Q: What does r²SCAN+rVV10 give for In2CuAsTe2 in I-4m2 (for T = 600 K)?
A: The heat-carrier mean free path (median) is 58 nm, the κ-weighted median phonon speed is 1.9 km/s and the τ_median of heat-conducting phonons is 28 ps.

Task: estimate the r²SCAN result for ZrMg2Sc4 in Cmmm.
Answer: paramagnetic Curie–Weiss temperature 126 K

Task: estimate the r²SCAN+rVV10 result for AgBa7Sb2O2 in I4/mmm.
Answer: D(EF) 0.16 per eV per atom

Task: estimate the r²SCAN shifted to the HSE06 gap result for ZrAg2CaF8 in Pmmm.
Answer: direct absorption edge (α = 1 μm⁻¹) 5.20 eV, theoretical onset–gap separation (E_onset − E_gap) 0.67 eV, direct absorption edge (α = 10 μm⁻¹) 5.53 eV, direct absorption coefficient at 589 nm 0.00 per μm and ideal solar conversion efficiency of a 0.5 micron thick PV cell without phonon-assisted absorption 0.0 %